Calculated properties

Task: estimate the r²SCAN+rVV10 result for Mo$_2$PtS$_3$Se$_3$ (No. 156).
Answer: lowest ω$_{opt}$(Γ) (< 0 if imaginary) 23.75 cm^-1

Task: estimate the r²SCAN result for CuS$_5$Sr$_2$Ta (No. 36).
Answer: N(E$_F$) including spin-orbit coupling 0.09 per eV per atom

Task: estimate the r²SCAN+U result for dibarium ferrite (Ba$_2$Fe$_2$O$_5$) (No. 15).
Answer: Pugh ratio (K/G) 2.35, v$_l$ 4.82 km s⁻¹, transverse sound velocity 2.51 km s⁻¹, average acoustic velocity 2.81 km s⁻¹, Debye characteristic temperature 330 K and κ$_{min}$ 0.85 W/m·K

Q: What does HSE give for AsO$_4$Ru (No. 109)?
A: The theoretical direct band gap is 1.41 eV.

Q: What does HSE give for ordered In$_{0.6}$Al$_{0.4}$As$_{0.2}$Sb$_{0.8}$ (No. 160) (P = 2 GPa)?
A: The theoretical energy band gap is 0.41 eV.

Q: What does r²SCAN give for BaGePd$_2$ (No. 59)?
A: The colour parameter L* is 78, the CIE a* is -2, the b* is 18 and the CIELAB chroma C* is 18.

Q: What does r²SCAN give for a L21 AlCu$_2$Mn(110) slab (AlCu2Mn termination above AlCu2Mn)?
A: The tensile surface stress τ averaged over in-plane directions is 1.8 N/m.

Q: What does r²SCAN give for CuGeNiSr (No. 160)?
A: The EFG tensor eigenvalue V$_{zz}$ for Ge is 9.85 ×10²¹ V/m², the (V$_{xx}$ − V$_{yy}$)/V$_{zz}$ at the Ge site is 0.00, the size of the Ge NMR quadrupolar coupling C$_Q$ is 46.7 MHz and the Ge NQR frequency ν$_{NQR}$ (highest line) is 7.78 MHz.

Q: What does r²SCAN+rVV10 with HSE06 band edges give for a film of CoPt(100) on PtO$_2$(100) (remark: this method failed a lab check: a barrier's change between two metals on one substrate)?
A: The barrier height Φ$_{Bn}$ is 0.978 eV and the barrier height Φ$_{Bp}$ is 1.14 eV.

Q: What does r²SCAN+rVV10 with HSE06 band edges give for O on P's site in In4As3P (Pmm2)?
A: The (1+/0) level relative to the valence band maximum is 0.63 eV and the (1+/0) level's depth below the conduction band minimum is 0.00 eV.

Task: estimate the DSH result for KS$_3$Tl (No. 36) (sheared by +3.38% between the [001] and [010] axes).
Answer: theoretical minimum vertical band gap 2.413 eV

Q: What does r²SCAN give for GeS$_5$Y$_6$ (No. 12)?
A: The sulfur 3p band centre (filled states only, Fermi level at zero) is -5.41 eV.

Q: What does r²SCAN + spin-orbit coupling give for Mn$_4$S$_8$Sr (No. 166)?
A: The spin magnetization is 0.19 T.

Q: What does r²SCANh give for cinnabar (mercury sulfide) (No. 154)?
A: The theoretical widest gap in the density of states around E$_F$ is 2.286 eV and the theoretical E$_{LUMO}$ − E$_{HOMO}$ is 2.286 eV.
As measured, it has a band gap of 2.1 eV (red form).

Task: estimate the r²SCAN+rVV10 result for the (0001) surface of CaLa2Se3 (P-3m1) (ending in half a plane of Ca over Se).
Answer: tensile surface stress τ averaged over in-plane directions -0.2 N/m

Q: What does r²SCAN give for O$_9$Si$_3$SnSr (No. 188)?
A: The E_above_hull is 0.0 meV atom⁻¹, the cohesive energy per atom is 6.06 eV/atom, the D$_{calc}$ is 3.85 g/cm3 and the heat of formation with spin-orbit effects included is -2.871 eV/atom.

Task: estimate the r²SCAN result for La$_2$Rh$_6$Sb (No. 12).
Answer: V/N 18.9 A^3/atom

Task: estimate the r²SCAN result for NRuW$_2$ (No. 187).
Answer: room-temperature resistivity 32.5 μΩ cm

Q: What does r²SCAN give for SrMg9Zn2 (I41/amd)?
A: The EFG tensor eigenvalue V$_{zz}$ for Sr is -1.42 ×10²¹ V/m², the (V$_{xx}$ − V$_{yy}$)/V$_{zz}$ at the Sr site is 0.00, the size of the Sr NMR quadrupolar coupling C$_Q$ is 10.4 MHz, the Sr NQR frequency ν$_{NQR}$ (highest line) is 1.74 MHz, the EFG tensor eigenvalue V$_{zz}$ for Zn is -2.44 ×10²¹ V/m² and the (V$_{xx}$ − V$_{yy}$)/V$_{zz}$ at the Zn site is 0.79.

Task: estimate the GGA-PBEsol result for Ca$_6$S$_2$Se$_3$ (No. 12).
Answer: bulk modulus 47 GPa

Q: What does r²SCAN with HSE06 band edges give for interstitial tin (Sn$_{\mathrm{i}}$) in orthorhombic strontium stannate (No. 62) (optimal growth conditions for forming the defect) (remark: further charges may be stable)?
A: The formation energy with the Fermi level at midgap is 3.57 eV.

Task: estimate the r²SCAN with HSE06 band edges result for interstitial F in CaSnF6 (Fm-3m).
Answer: (1+/0) level relative to the valence band maximum 0.94 eV, (1+/0) level's depth below the conduction band minimum 7.15 eV, (0/1-) level relative to the valence band maximum 2.96 eV and (0/1-) level's depth below the conduction band minimum 5.13 eV

Q: What does r²SCAN give for CdPb$_4$S$_4$Se (No. 160)?
A: The electron effective mass m* is 0.19 m_0.

Task: estimate the r²SCAN + spin-orbit coupling result for Co$_6$InLa$_{12}$ (No. 204).
Answer: anisotropy constant K 0.073 MJ/m³ and magnetocrystalline anisotropy (MCA) 0.040 meV per magnetic atom